Within r²SCAN, Al8NiLi2 [P4/mmm, No. 123] is found to have a wavelength of the reflectance dip of 490 nm and a reflectivity at the bottom of the spectral dip of 68 %.
Within r²SCAN, layered antiperovskite Na4OI2 is found to have an rms atomic displacement of sodium per Cartesian direction at 298 K of 0.148 angstrom, an rms atomic displacement of oxygen per Cartesian direction at 298 K of 0.113 angstrom and an rms atomic displacement of iodine per Cartesian direction at 298 K of 0.137 angstrom.
Mo6ZrS8 [R-3, No. 148] was studied in r²SCAN, where its Zr 4d electron count per atom (filled states) equals 2.6, its Mo 4d electron count per atom (filled states) equals 5.2, its DOS-weighted average of E − E_VBM over occupied Mo 4d states equals -2.84 eV, its S 3p electron count per atom (filled states) equals 4.5 and its DOS-weighted average of E − E_VBM over occupied S 3p states equals -4.29 eV.
Within r²SCAN, SnBaLi2Te4 [I-42m, No. 121] is found to have a formation energy per atom of -1.08 eV/atom.
Sc2Pt2Al [Immm] was studied in PBEsol, where its average volume per atom equals 17.9 Å³/atom.
Zn5PdBa2 [Cmcm, No. 63] was studied in r²SCAN, where its Im ε_inter at ħω = 0.5 eV equals 92, its Im ε_inter at ħω = 0.75 eV equals 63, its Im ε_inter at ħω = 1 eV equals 46, its Im ε_inter at ħω = 1.25 eV equals 38, its Im ε_inter at ħω = 1.5 eV equals 26 and its Im ε_inter at ħω = 2 eV equals 17.
An O-for-As substitution (O(As)) in CuPt-ordered Ga0.5Al0.5As (site 3a at 0 0 0.12) was studied in r2SCAN with HSE06 band edges (remark: further charges may be stable), where its ZPL energy for hole capture by the -1 charge state equals 1.07 eV, its lattice relaxation energy for hole capture by the -1 charge state equals 0.66 eV, its average phonon energy for hole capture in charge state -1 equals 13 meV, its S (Huang–Rhys, lower bound) for h⁺ capture at q = -1 equals 52.2 and its classical hole capture barrier from the configuration coordinate diagram (initial charge -1) equals 0.06 eV.
Within r2SCAN+rVV10, TlNa6Sb4 [C2/c, No. 15] is found to have a reflectivity at 450 nm of 41 %, a reflectivity at 550 nm of 41 %, a reflectivity at 633 nm of 41 % and a reflectivity at 650 nm of 42 %.
Holes in KTlCl4 [I41/a] was studied in HSE06 with spin–orbit coupling (remark: The holes are so heavy that they may hop rather than move in bands, which the calculation assumes), where its largest ratio of power factor to scattering time at 300 K equals 9.9 ×10¹⁰ W/(m K² s), its largest ratio of power factor to scattering time at 600 K equals 14 ×10¹⁰ W/(m K² s) and its largest ratio of power factor to scattering time at 900 K equals 15 ×10¹⁰ W/(m K² s).
Within r2SCAN+rVV10, PaAt4 [C2/m, No. 12] is found to have a me* of 28.00 mₑ.
BaSr2TiSn2O9 [P3m1] was studied in rigid-ion Morse (force field), where its VRH shear modulus G equals 90.95 GPa, its Young's modulus (Voigt–Reuss–Hill average) equals 229.0 GPa, its highest zone-center phonon frequency of the computed cell equals 829.2 cm-1, its Hill-averaged Poisson ratio equals 0.259, its longitudinal wave velocity of the polycrystalline aggregate equals 6.700 km s⁻¹ and its isotropic aggregate VS equals 3.822 km s⁻¹.
Ag5ICl8 [I-4m2, No. 119] was studied in r2SCAN+rVV10, where its average QTAIM atomic volume of Ag equals 21.4 Å³, its average QTAIM atomic volume of I equals 27.4 Å³ and its average QTAIM atomic volume of Cl equals 27.8 Å³.